Computed values

Bi<sub>14</sub>O<sub>16</sub>(SO<sub>2</sub>)(SO<sub>4</sub>)<sub>4</sub> (001) (C2, No. 5) was studied in r2SCAN+rVV10 (remark: may be polar), where its surface energy equals 0.8 J/m2.
Within r2SCAN+rVV10, Sn<sub>2</sub>SiS<sub>4</sub> (P2<sub>1</sub>/c, No. 14) is found to have an elastic constant (C11) of 37.9 GPa, an elastic constant (C12) of 6.8 GPa, an elastic constant (C13) of 19.3 GPa, an elastic constant (C22) of 31.2 GPa, an elastic constant (C23) of 5.0 GPa and an elastic constant (C33) of 30.8 GPa.
Ca2Ag2USe6 (C2/m, No. 12) was studied in r2SCAN+rVV10, where its computed least direct gap with spin-orbit coupling equals 0.25 eV.
Within DFT (r2SCAN), Na<sub>2</sub>Rh<sub>2</sub>NpS<sub>6</sub> (C2/m, No. 12) is found to have a magnetic moment of 0.0 μB/atom.
Within DFT (r2SCAN), Hf6NiTe2 (P-62m) is found to have an electrons per atom (filled shells, Hf 5d) of 3.2, a band centre from the Fermi level (filled shells, Hf 5d) of -2.23 eV, an electrons per atom (filled shells, Ni 3d) of 8.7, a band centre from the Fermi level (filled shells, Ni 3d) of -2.79 eV, an electrons per atom (filled shells, Te 5s) of 1.5 and a band centre from the Fermi level (filled shells, Te 5s) of -13.65 eV.
SrMgAgGa<sub>2</sub> (Imm2, No. 44) was studied in DFT (r2SCAN), where its states at the Fermi level per eV per atom of its element (Sr 4d) equals 0.57, its states at the Fermi level per eV per atom of its element (Ag 4d) equals 0.048, its states at the Fermi level per eV per atom of its element (Ga 4s) equals 0.038 and its states at the Fermi level per eV per atom of its element (Ga 4p) equals 0.50.
SnPt3S8 (P-3m1) was studied in HSE06+D3(BJ), where its computed band gap equals 1.2 eV.
Ba<sub>2</sub>MgIn<sub>3</sub>Al<sub>4</sub> (P-4m2, No. 115) was studied in DFT (r2SCAN), where its field gradient Vzz (Ba) equals 3.93 ×10²¹ V/m², its field gradient's asymmetry (Ba) equals 0.76, its quadrupole coupling size (Ba) equals 22.4 MHz, its highest NQR line (Ba) equals 12.2 MHz, its field gradient Vzz (Mg) equals -1.41 ×10²¹ V/m² and its field gradient's asymmetry (Mg) equals 0.00.
Within hybrid DFT (HSE06), Ga<sub>2</sub>GeO<sub>4</sub> (100) (Ama2, No. 40) (top layer O, then Ga, from the bulk band edges) is found to have a surface ionization energy of 7.2 eV.
Within r2SCAN+rVV10 with HSE06 band edges, cubic calcium sulfide (100) contacted by tetragonal MnPd(001) (remark: this method failed a lab check: a barrier's change between two metals on one substrate) is found to have an electron barrier of 1.14 eV and a hole barrier of 2.26 eV.
Within DFT (r2SCAN), HfRh<sub>6</sub>Ga (P4/mmm, No. 123) is found to have a resistivity at 300 K of 25 μΩ cm.
Within DFT (r2SCAN), ZrV2O6 (Cm) is found to have a shear modulus of 72 GPa and a Young's modulus of 188 GPa.
CoRh<sub>6</sub>Pt (P4/mmm, No. 123) was studied in DFT (r2SCAN), where its mean Bader charge (Co) equals 0.50 e, its mean Bader charge (Rh) equals -0.03 e and its mean Bader charge (Pt) equals -0.31 e.
Within DFT (r2SCAN), La3Ag4Au4 (Immm) is found to have a width of hyperbolic range of 0.00 eV and a mean interband ε2 from 800 to 2500 nm of 41.
Within DFT (r2SCAN), GdCoIn5 (P4/mmm) is found to have a field gradient Vzz (Gd) of 0.81 ×10²¹ V/m², a field gradient's asymmetry (Gd) of 0.68, a quadrupole coupling size (Gd) of 25.0 MHz, a highest NQR line (Gd) of 13.4 MHz, a field gradient Vzz (Co) of -0.65 ×10²¹ V/m² and a field gradient's asymmetry (Co) of 0.65.
Within MS-PBEl, Cu<sub>3</sub>Al<sub>5</sub> (Pmmm, No. 47) is found to have a density of states within about 0.2 eV of the Fermi level of 0.340 states/eV per atom.
Within r2SCAN + spin-orbit coupling, free carriers (electrons) in HfZr<sub>3</sub>O<sub>8</sub> (P1, No. 1) is found to have a Seebeck coefficient at 600 K (doping 1e+18 per cm³) of -800 μV/K, a Seebeck coefficient at 600 K (doping 1e+19 per cm³) of -601 μV/K, a Seebeck coefficient at 600 K (doping 1e+20 per cm³) of -404 μV/K and a Seebeck coefficient at 600 K (doping 1e+21 per cm³) of -214 μV/K.
PdAu<sub>2</sub>Sn<sub>2</sub> (C2/c, No. 15) was studied in DFT (r2SCAN), where its density of states within about 0.4 eV of the Fermi level equals 0.339 states/eV per atom.
N at the O position in α-ZnP<sub>2</sub>O<sub>6</sub> (site 8f at 0.15 0.49 0.46) was studied in r2SCAN with HSE06 band edges (remark: further charges may be stable), where its zero phonon line (electron capture at charge 0) equals 4.61 eV, its relaxation energy (electron capture at charge 0) equals 1.40 eV, its mean phonon energy (electron capture at charge 0) equals 97 meV, its lower bound on the Huang Rhys factor (electron capture at charge 0) equals 14.4, its classical barrier to nonradiative capture (electron capture at charge 0) equals 1.84 eV and its emission peak if radiative (electron capture at charge 0) equals 3.21 eV.
Within r2SCAN+D3(BJ), AsCl<sub>2</sub>Br (P1, No. 1) (at 4 GPa) is found to have a lowest optical phonon at the zone centre (negative if imaginary) of 71.30 cm⁻¹.
TiFe<sub>4</sub>Ga (F-43m, No. 216) was studied in DFT (r2SCAN), where its site moments (Ti) equals -1.17 μB, its site moments (Fe) equals 2.30 μB and its site moments (Ga) equals -0.10 μB.
Within hybrid DFT (HSE06), ScIn2AlO6 (C2/m) is found to have a lattice constant a of 9.274 Å, a lattice constant b of 5.459 Å, a lattice constant c of 5.173 Å, a density of 5.984 g/cm³, a mean distance to the nearest neighbour of 1.959 Å and a β of the conventional cell of 122.6 °.
Within DFT (r2SCAN), WAl6 (Cmcm) is found to have a bulk modulus of 105 GPa.
Within DFT (r2SCAN), TaFe4Al (F-43m) is found to have an interband ε2 (0.5 eV) of 63, an interband ε2 (0.75 eV) of 56, an interband ε2 (1 eV) of 42, an interband ε2 (1.25 eV) of 36, an interband ε2 (1.5 eV) of 34 and an interband ε2 (2 eV) of 22.
Within r2SCAN+rVV10 and r2SCAN, TiGeSe4 (Cmc21) is found to have an elastic constant (C11) of 126 GPa, an elastic constant (C12) of 15.5 GPa, an elastic constant (C13) of 16.6 GPa, an elastic constant (C22) of 32.2 GPa, an elastic constant (C23) of 16.2 GPa and an elastic constant (C33) of 85.9 GPa.
MgZn<sub>4</sub>S<sub>5</sub> (R3m, No. 160) was studied in DFT (r2SCAN), where its density equals 3.675 g/cm³, its mean distance to the nearest neighbour equals 2.341 Å, its lattice constant a equals 3.845 Å, its lattice constant c equals 47.22 Å and its mean distance from the Zn site to its 4 nearest neighbours equals 2.344 Å.
tetragonal barium triselenide (100) on zircon-type yttrium orthovanadate (100) was studied in r2SCAN+rVV10 with HSE06 band edges, where its valence offset (film less substrate) equals 3.37 eV and its conduction offset (film less substrate) equals 0.78 eV.
Within DFT (r2SCAN), BaRh<sub>2</sub>GaAs (I4mm, No. 107) (-1% biaxial strain in the (100) plane) is found to have a density of states within about 0.2 eV of the Fermi level of 0.267 states/eV per atom, an energy relative to the unstrained cell of 1.566 meV/atom and a mean in-plane stress, positive in tension of -1.216 GPa.
Within r2SCAN+rVV10, a freestanding sheet of SnGeTe<sub>2</sub> (two layers, turned 180°, Sn over Ge) (remark: doubtful) is found to have a work function of 4.9 eV.
ZnAlF<sub>6</sub> (R-3, No. 148) was studied in DFT (r2SCAN), where its states at the Fermi level per eV per atom of its element (Zn 3d) equals 1.70, its states at the Fermi level per eV per atom of its element (Al 3p) equals 0.015 and its states at the Fermi level per eV per atom of its element (F 2p) equals 0.99.
Within DFT (r2SCAN), Ta2Cu (I4/mcm) is found to have a formation energy of 0.0 eV/atom.
Y3InO (P1) was studied in r2SCAN+rVV10, where its log moment slope with log volume equals 1.41 and its hydrostatic bulk modulus equals 55.5 GPa.